r2SCAN predicts that In2Se3Zr (space group P2_1/m, monoclinic) has a volume of the conventional unit cell (Z = 2) of 342.1 Å³. mBEEF gives Br3Cl2NbRb2Se (space group Fmm2, orthorhombic) a volume of the unit cell of 1201 Å³, a number of atoms in the cell of 36 and a volume per atom of 33.37 Å³. PBE predicts that face-centered cubic Hf has a unit cell volume of 89.85 Å³ and a number of atoms in the cell of 4. optB88-vdW gives GaAl3AsSb3 (space group P3m1) a conventional cell volume (8 atoms) of 233.1 Å³. rev-vdW-DF2 gives NiO (space group P4/nmm) a volume of the unit cell (Z = 2) of 41.62 Å³. PBE gives Mn3O8V (space group C2/m, monoclinic) (remark: doubtful) a unit cell volume of 230.0 Å³ and a number of formula units Z of 2. r2SCAN+rVV10 predicts that K3Sc4Te8 (space group P6_3/mmc, hexagonal) has a unit cell volume of 1000 Å³ and a number of atoms in the cell of 30. PBEsol predicts that B2 RhGa (space group Pm-3m) has a unit cell volume (Z = 1) of 26.89 Å³ and a volume per atom of 13.44 Å³. r2SCAN predicts that Mg3(BO3)(OH)3 (space group P63/m) has a unit cell volume of 221.5 Å³ and a number of atoms in the cell of 26. PET-OMAD-S (machine-learned potential) gives CdMgTe4Zn2 (space group Amm2, orthorhombic) a cell volume of 520.0 Å³, a number of formula units Z of 2 and a volume per atom of 32.50 Å³. PBEsol gives cubic GaSb a unit-cell volume of 227.9 Å³, a number of formula units Z of 4 and a volume per atom of 28.49 Å³. r2SCAN predicts that BiNY2 (space group Cmcm, orthorhombic) has a cell volume V of 388.2 Å³, a number of formula units Z of 4 and a volume per atom of 24.26 Å³. PBEsol predicts that As3Au2Ba3Pt (space group R32, rhombohedral) has a unit cell volume (hexagonal axes, 27 atoms) of 707.7 Å³. r2SCAN predicts that Zr3Bi (space group I-4) has a conventional cell volume (Z = 8) of 773.4 Å³. SevenNet-0 (machine-learned potential) predicts that ordered Sn0.25Ge0.25Si0.5O2 (space group C2, monoclinic) has a unit-cell volume of 391.5 Å³, a number of atoms in the cell of 24 and a volume per atom of 16.31 Å³. PBEsol predicts that Al3C4Si2Zr3 (space group P-3m1, trigonal) has a unit cell volume (12 atoms) of 161.3 Å³. rev-vdW-DF2 predicts that C4NbTa3 (space group Cmmm, orthorhombic) has a cell volume V of 176.8 Å³ and a number of formula units Z of 2. r2SCAN gives Si5Ti11 (space group Amm2, orthorhombic) a unit cell volume (Z = 2) of 502.1 Å³. PBEsol gives Mg6O7Zn (space group R-3m, rhombohedral) a cell volume V (hexagonal axes) of 394.4 Å³ and a number of formula units Z of 3. r2SCAN predicts that AuCaCd2 (space group Cmcm, orthorhombic) has a cell volume V of 371.2 Å³, a number of atoms in the cell of 16 and a volume per atom of 23.20 Å³. r2SCAN predicts that CaHf15O31 (space group P1) has a unit cell volume (Z = 1) of 559.8 Å³. r2SCAN gives BiMo2O8Rb (space group P2_1/c, monoclinic) a unit cell volume (Z = 4) of 745.4 Å³. r2SCAN predicts that Sc3VCo4 (space group R-3m) (remark: doubtful) has a volume of the conventional unit cell (hexagonal axes) of 351.4 Å³ and a number of atoms in the cell of 24. r2SCAN+D3(BJ)-ATM predicts that As4S5 (space group P21) has a unit-cell volume (Z = 2) of 472.9 Å³. r2SCAN+U gives CoMn3O4 (space group Pm, monoclinic) a unit-cell volume of 103.6 Å³ and a number of formula units Z of 1. PBEsol predicts that OsPd8 (space group I4/mmm, tetragonal) has a volume of the conventional unit cell of 260.2 Å³ and a number of formula units Z of 2. r2SCAN predicts that CoFeMnNb (space group F-43m, cubic) has a volume of the unit cell of 208.3 Å³, a number of atoms in the cell of 16 and a volume per atom of 13.02 Å³. r2SCAN gives CoRhGa2 (space group Fm-3m) a unit-cell volume (Z = 4) of 204.8 Å³. r2SCAN predicts that CuGeZr (space group P4/nmm, tetragonal) has a conventional cell volume of 97.62 Å³ and a number of atoms in the cell of 6. r2SCAN predicts that ordered Cs0.75Li0.25Ge (space group Pnma, orthorhombic) has a cell volume (32 atoms) of 1134 Å³. PBE gives CaNi4Sb12 (space group Im-3, cubic) a cell volume (Z = 2) of 808.2 Å³. PBE gives Al3As2P (space group I-4m2, tetragonal) a conventional cell volume of 271.3 Å³, a number of atoms in the cell of 12 and a volume per atom of 22.61 Å³.